{"formula": "Sc2InSe", "sg": "R-3m", "xc": "MS-PBEl", "mean atomic volume [Å³/atom]": 22.7}
{"formula": "triclinic Rb4OsN3", "sg": "P-1", "xc": "r2SCAN+rVV10", "energy above the ground-state hull [meV atom⁻¹]": 0.0, "E_coh [eV/atom]": 3.46, "crystal density [g/cc]": 4.86, "formation energy with SOC [eV/atom]": -0.171}
{"formula": "rhombohedral Pd3CuAl4", "sg": "R3", "xc": "r2SCAN", "R at λ = 450 nm [%]": 55, "R at λ = 550 nm [%]": 46, "R at λ = 633 nm [%]": 51, "R at λ = 650 nm [%]": 52}
{"formula": "SiSe2(100) [Ibam] grown on AgInO2(11-20) [R-3m]", "xc": "r2SCAN+rVV10", "work of interfacial separation [J/m^2]": 0.310, "closest atomic contact across the interface [Å]": 2.84, "potential step due to the interface dipole [eV]": -0.325}